Computed values

Calculations on NiMnF6 in R-3 (T = 600 K) with r2SCAN+U yield a cubic forces at classical thermal displacements percent of harmonic of 24, a four phonon percent of heat carrying phonons scattering of 16 and a tunnelling percent of conductivity of 10.

With r2SCAN+rVV10 with HSE06 band edges, we obtain for a V_S center in Ag3NbS4 in P-43m (in the growth regime where the defect forms most readily) (remark: further charges may be stable) a formation energy with Fermi level in mid gap of 2.20 eV.

Calculations on ordered Hg0.25Cd0.75Te in P-43m with r2SCAN+rVV10 yield an electrons per atom (filled shells, Te 5p) of 5.0 and a band centre from the valence band top (filled shells, Te 5p) of -2.09 eV.

Calculations on YAsS4 in P-1 with r2SCAN+rVV10 yield a formation energy of -1.0 eV/atom.

Calculations on Mg4PdSn in C2/c with r²SCAN yield an interband ε2 (3 eV) of 11 and an interband ε2 (5 eV) of 2.8.

With r²SCAN, we obtain for orthorhombic barium indate a largest shear thickness coupling k2 of 3.2 %, a largest clamped film e31f of 0.73 C/m² and a largest harvesting figure of 3.6 GPa.

With r²SCAN, we obtain for CaZnO2 in Cmcm (remark: without LO-TO splitting) a highest zone-center phonon of 642 cm-1.

With r²SCAN, we obtain for Hg4OF6 in P63mc a rms displacement along one axis at 298 K (Hg) of 0.118 Å, a rms displacement along one axis at 298 K (O) of 0.101 Å and a rms displacement along one axis at 298 K (F) of 0.144 Å.

With r2SCAN+rVV10, we obtain for HgTe2 in P3221 a density of 7.84 g/cm³, an energy above competing phases of 33 meV/atom and a cohesive energy of 1.99 eV/atom.

With GGA-PBEsol, we obtain for CrMoAs4 in P-3m1 (superlattice with a 2 + 2 repeat) a theoretical band gap of 0.0 eV.

Calculations on the (103) surface of BaMnBiF in P4/nmm (ending in Ba over MnBiF) with r2SCAN+rVV10 yield a tensile surface stress averaged over directions of 0.0 N/m.

With r2SCAN+U, we obtain for SrMn2O3 in Immm a largest atomic moment of 3.99 μB, a magnetisation of 0.00 T and a lead of parallel spins over the best other order of -107 meV per magnetic atom.

With r²SCAN, we obtain for iridium trifluoride in Fd-3m a vibrational free energy (50 K) of 59 meV/atom, a vibrational free energy (100 K) of 57 meV/atom, a vibrational free energy (200 K) of 45 meV/atom, a vibrational free energy (298 K) of 25 meV/atom, a vibrational free energy (600 K) of -74 meV/atom and a vibrational free energy (1000 K) of -260 meV/atom.

Calculations on Pd(001) on NaCl(001) (rock salt structure) with r2SCAN+rVV10 with HSE06 band edges yield an electron barrier of 2.84 eV.

With r2SCAN+U, we obtain for Rb3CuPd2F9 in C2/m a theoretical least direct gap of 1.74 eV.

With HSE06, we obtain for a chemically disordered alloy of Ba3V1.5As0.5O8 in R-3m a gaps to the conduction edge at other points (near k = (0.42, 0, 0.93)) of 5.52 eV and a gaps to the conduction edge at other points (Γ) of 5.70 eV.

Calculations on SrCa2Ti2O7 in P42/mnm with r²SCAN yield an electrons per atom (filled shells, Ti 3d) of 2.0, a band centre from the valence band top (filled shells, Ti 3d) of -3.12 eV, an electrons per atom (filled shells, O 2p) of 5.1 and a band centre from the valence band top (filled shells, O 2p) of -1.97 eV.

With r2SCAN+rVV10, we obtain for Ba3Zn2As4 in C2/m an interband ε2 (3 eV) of 12 and an interband ε2 (5 eV) of 8.7.

Calculations on a neutral V_Ag center in Pd2Ag2Al in I4/mmm (periodic cell with 25 atoms) with HSE06 yield a density of states within about 0.4 eV of the Fermi level of 0.207 states/eV per atom.

Calculations on HfZrTaNbSn2 in Aem2 with GGA-PBEsol yield a volume of 21 Å³/atom.

Calculations on Ce2PaO6 in P-3m1 with r²SCAN yield a plasma frequency of 0.38 eV, a rms Fermi velocity of 0.35 ×10⁵ m/s, a resistivity times mean free path of 128 ×10⁻¹⁶ Ω m², a lowest plasma frequency of 0.16 eV, a highest plasma frequency of 0.45 eV and a resistivity times mean free path along best axis of 90.6 ×10⁻¹⁶ Ω m².

Calculations on HfTiRh in P4/mmm with r²SCAN yield a nearest neighbours (Ti–Rh) of 2.71 Å and a nearest neighbours (Hf–Rh) of 2.80 Å.

Calculations on an isolated Bi solute atom in Nb7Ga24Bi in P4/mmm with r²SCAN (remark: with the Bi on Ga) yield a heat of solution of the dopant of 2.65 eV, a heat of solution of the dopant at saturation of 2.65 eV, a change of volume by one atom of the dopant of 13.6 Å³ and a binding energy of the dopant with a vacancy of 1.05 eV.

With r2SCAN with HSE06's shift, we obtain for a-(ZrO2)0.758(Al2O3)0.099(TiO2)0.143 (remark: a learned potential made the glass) a theoretical Tauc gap of 4.449 eV and a refractive index at 633 nm of 2.150.

Calculations on Ni2Te3 in R-3c with r²SCAN yield a states at Fermi level with spin-orbit coupling of 0.57 per eV per atom.

Calculations on NiAuSn in I4/mmm (+1.5% uniaxial strain parallel to [100]) with HSE06 yield a theoretical band gap of 0.0 eV.

Calculations on Na5TaO5 in C2/c (T = 600 K) with r²SCAN yield a frequency below which heat is carried (50%) of 53 cm-1 and a frequency below which heat is carried (90%) of 294 cm-1.

With r²SCAN, we obtain for Sr5Zn4In in P4/mmm a mean Bader charge (Sr) of 1.24 e, a mean Bader charge (Zn) of -1.23 e and a mean Bader charge (In) of -1.30 e.

With HSE06, we obtain for RbTaP2O8 in C2/m a theoretical widest gap near the Fermi level of 5.103 eV and a theoretical gap between filled and empty levels of 5.103 eV.

Calculations on copper metasilicate in Pmma with PBEsol+DMFT at 600 K yield a magnetic ions' share of the states at the poorer edge of the gap by DMFT, taken as 0 if there is no gap or a wide band sets it of 48 %.

Calculations on CaInBi in Cmcm with r2SCAN+rVV10 yield an elastic constant (C11) of 73.0 GPa, an elastic constant (C12) of 18.4 GPa, an elastic constant (C13) of 18.7 GPa, an elastic constant (C22) of 75.0 GPa, an elastic constant (C23) of 25.1 GPa and an elastic constant (C33) of 86.6 GPa.

Calculations on Y2FeSbO7 in Imma with r2SCAN+U yield a rms displacement along one axis at 0 K (Y) of 0.038 Å, a rms displacement along one axis at 0 K (Fe) of 0.038 Å, a rms displacement along one axis at 0 K (Sb) of 0.027 Å and a rms displacement along one axis at 0 K (O) of 0.054 Å.